Task: estimate the BEEF-vdW result for Mg2Pt4AlGa3 (C2/c).
Answer: mean density of states in a window of roughly ±0.4 eV centred on E$_F$ 0.350 states/eV per atom

Task: estimate the r2SCAN result for Y5CuGa4 (P4/mmm).
Answer: hyperbolic bandwidth 0.00 eV and mean interband ε″ (800–2500 nm) 30

Task: estimate the r2SCAN+rVV10 result for Fm-3m Pt(111) on F-43m InP(111)B (remark: this method failed a lab check: work of separation).
Answer: work of separation per unit area 2.87 J/m²

Q: What does r2SCAN give for SrPdZrS$_3$ (P2$_1$/m, No. 11)?
A: The C11 is 81.3 GPa, the C12 is 45.5 GPa, the C13 is 70.2 GPa, the C22 is 150 GPa, the C23 is 51.7 GPa and the C33 is 79.3 GPa.